With PET-OMat-S (machine-learned potential), we obtain for MnZn (Pm-3m) a unit-cell volume of 27.23 Å³ and a number of atoms in the cell of 2. With SevenNet-l3i5 (machine-learned potential), we obtain for NbRh (Pmma) a cell volume V of 64.65 Å³ and a number of atoms in the cell of 4. Calculations on GeSi$_{3}$ (C2/m, No. 12) with PET-MAD-S 1.6 (machine-learned potential) yield a unit cell volume of 332.1 Å³ and a number of atoms in the cell of 16. Calculations on Cr$_{2}$B$_{3}$ (Cmcm, No. 63) with r2SCAN yield a cell volume V of 154.3 Å³ and a number of atoms in the cell of 20. With r2SCAN+U, we obtain for Bi$_{2}$CuFeO$_{6}$ (R3, No. 146) a unit cell volume (hexagonal axes) of 362.7 Å³ and a number of formula units Z of 3. Calculations on PbSi$_{3}$ (P$\bar{4}$m2, No. 115) with PET-OMAD-S (machine-learned potential) yield a unit cell volume (Z = 1) of 96.65 Å³. With r2SCAN, we obtain for Ti$_{4}$Mn$_{2}$In$_{5}$ (P2/m, No. 10) a unit cell volume of 208.0 Å³, a number of formula units Z of 1 and a volume per atom of 18.91 Å³. Calculations on ZrNb$_{2}$MoN$_{4}$ (P3m1, No. 156) with PBEsol yield a conventional cell volume of 84.54 Å³ and a number of formula units Z of 1. Calculations on CoSb2-type iridium pernitride with PBEsol yield a unit cell volume of 108.2 Å³ and a number of formula units Z of 4. With EAM (force field), we obtain for TaW (P4/nmm, No. 129) a volume of the unit cell (Z = 2) of 67.07 Å³. Calculations on TiV2Cr (P4/mmm) with PET-OMat-S (machine-learned potential) yield a unit cell volume of 55.34 Å³, a number of atoms in the cell of 4 and a volume per atom of 13.84 Å³. With MS-PBEl, we obtain for HfTe (P6$_{3}$mc, No. 186) a unit cell volume of 107.3 Å³, a number of formula units Z of 2 and a volume per atom of 26.84 Å³. Calculations on Ca$_{2}$MgNi$_{7}$B$_{2}$ (R$\bar{3}$m, No. 166) with r2SCAN yield a unit cell volume (hexagonal axes, 36 atoms) of 458.6 Å³. With PBEsol, we obtain for Nb6Mo5Cu (Immm) a unit cell volume (24 atoms) of 386.0 Å³. Calculations on Ta$_{3}$Pt (Pm$\bar{3}$n, No. 223) with MS0 yield a volume of the conventional unit cell of 134.4 Å³ and a number of formula units Z of 2. Calculations on Na$_{4}$PtO$_{4}$ (I4/m, No. 87) with SevenNet-0 (machine-learned potential) yield a cell volume (Z = 2) of 259.1 Å³.